{"compound": "Ir4Al3Si", "space_group": "No. 139", "method": "DFT (r2SCAN)", "average energy of a set of vacancies [eV]": 0.72}